At the r2SCAN+rVV10 level, K3SbSe4 (R3c, rhombohedral) (at 300 K) shows a lattice thermal conductivity (k_L) of 0.34 W/m·K, a κ_L (isotopically pure) of 0.34 W/m·K, a κ_L at 100 nm grain size of 0.33 W/m·K, a lattice thermal diffusivity of 0.27 mm²/s, a ρc_v of 1.27 MJ/(m³ K) and a heat-capacity-weighted anharmonic phonon linewidth as a percentage of frequency of 6.6.

At the r²SCAN level, LaDy3S6 (P21/m, monoclinic) (at 600 K) shows a lattice thermal conductivity along the a axis of 1.3 W/m·K, a κ_L along b of 2.1 W/m·K and a κ_L,c of 1.7 W/m·K.

At the r²SCAN level, La2N2Se (C2/c, monoclinic) (at 300 K) shows a lattice thermal conductivity (k_L) of 3.2 W/m·K, a κ_L (isotopically pure) of 3.2 W/m·K, a κ_L at 100 nm grain size of 2.4 W/m·K, a lattice thermal diffusivity of 1.8 mm²/s, a ρc_v of 1.76 MJ/(m³ K) and a heat-capacity-weighted anharmonic phonon linewidth as a percentage of frequency of 2.0.

At the r²SCAN level, ZrS (P4/nmm, tetragonal) (at 300 K) (remark: metallic, and in good metals electrons carry most of the heat; the lattice part leaves out scattering by electrons, so may be too high) shows a lattice thermal conductivity (k_L) of 6.0 W/m·K, a κ_L (isotopically pure) of 6.2 W/m·K, a κ_L at 100 nm grain size of 5.2 W/m·K, a lattice thermal diffusivity of 2.9 mm²/s, a ρc_v of 2.10 MJ/(m³ K) and a heat-capacity-weighted anharmonic phonon linewidth as a percentage of frequency of 2.2.

According to r²SCAN, Si-wadeite (K2Si4O9) (at 300 K) has a lattice thermal conductivity along the a axis of 3.6 W/m·K, a κ_L along b of 3.6 W/m·K and a κ_L,c of 6.9 W/m·K.

According to r²SCAN, MgWO4 (P2/c, monoclinic) (at 600 K) has a lattice thermal conductivity along the a axis of 3.9 W/m·K, a κ_L along b of 3.0 W/m·K and a κ_L,c of 3.4 W/m·K.

At the r2SCAN+rVV10 level, ordered MgSe0.75S0.25 (R3m, rhombohedral) (at 300 K) shows a lattice thermal conductivity along the a axis of 18 W/m·K, a κ_L along b of 18 W/m·K and a κ_L,c of 12 W/m·K.

According to r²SCAN, Cu2Si2AsP3 (C2) (at 600 K) (remark: metallic, and in good metals electrons carry most of the heat; the lattice part leaves out scattering by electrons, so may be too high) has a lattice thermal conductivity along the a axis of 5.4 W/m·K, a κ_L along b of 3.8 W/m·K and a κ_L,c of 5.5 W/m·K.

According to r²SCAN, InAl4S7 (Pmn21) (at 300 K) has a lattice thermal conductivity along the a axis of 2.3 W/m·K, a κ_L along b of 3.2 W/m·K and a κ_L,c of 4.1 W/m·K.

According to r2SCAN+U, SrFe3(P2O7)2 (P21/c, monoclinic) (at 600 K) has a lattice thermal conductivity along the a axis of 1.9 W/m·K, a κ_L along b of 1.6 W/m·K and a κ_L,c of 1.9 W/m·K.

According to r²SCAN, BaPt(AsO4)2 (P-3, trigonal) (at 300 K) has a lattice thermal conductivity (k_L) of 2.1 W/m·K, a κ_L (isotopically pure) of 2.1 W/m·K, a κ_L at 100 nm grain size of 1.7 W/m·K, a lattice thermal diffusivity of 0.96 mm²/s, a ρc_v of 2.17 MJ/(m³ K) and a heat-capacity-weighted anharmonic phonon linewidth as a percentage of frequency of 3.5.

At the r²SCAN level, AgRu2(P2O7)2 (P-1) (at 300 K) shows a κ_L,c of 1.6 W/m·K.